DFT results

Within r2SCAN, Mn₂VB₃ (C2/c) is found to have a total spin moment per formula unit of 4.33 μB.
Within r2SCAN, Ca₂As₂O₇ (dicalcium diarsenate) (C2) is found to have a total spin moment of 0.00 μB per formula unit.
CoRh (P-6m2) was studied in PBE, where its net magnetic moment equals 2.46 μB/formula unit.
Within r2SCAN, PdLuAs (F-43m) is found to have a net magnetic moment per f.u. of 0.00 μ_B.
Zn₂MgTe₂Se (Cmc2₁) was studied in r2SCAN+rVV10, where its magnetic moment equals 0.00 μB/formula unit.
Within rSCAN, NiO (nickel monoxide) (R-3m) is found to have a total spin moment of 0.00 μB per formula unit.
Ti₂In₂O₇ (Fd-3m) was studied in PBEsol, where its total spin moment equals 0.00 μB/formula unit.
Within r2SCAN+U, FeTiO₃ (ferrous titanate) (Cc) is found to have a magnetic moment per formula unit of 0.00 μB.
Si₃As₂Se₃ (P1) was studied in r2SCAN+rVV10, where its net magnetic moment per f.u. equals 0.00 μ_B.
Within r2SCAN, Zn₂Cu₄MnMg (P4/mmm) is found to have a net moment of 0.00 μB/formula unit.
OsScNa₂O₆ (C2/m) was studied in r2SCAN, where its net magnetisation equals 0.00 μB per formula unit.
AlB2-type chromium diboride was studied in HSE06 (remark: other calculations of this phase find no net moment), where its total spin moment equals 2.29 μB/formula unit.
Sr2Cu3O4Cl2 (I4/mmm) was studied in HSE06, where its total magnetic moment equals 3.00 μB per formula unit.
Within r2SCAN, SnAg₃Mg (Cmcm) is found to have a total magnetic moment per formula unit of 0.00 μB.
Within r2SCAN+rVV10, VCl₃·6H₂O (R-3c) (remark: the magnetic order is undecided) is found to have a net moment of 2.00 μB/formula unit.
Within HSE06, Ni₅Pd (P-6m2) (remark: another spin order may be lower) is found to have a magnetic moment per formula unit of 4.92 μB.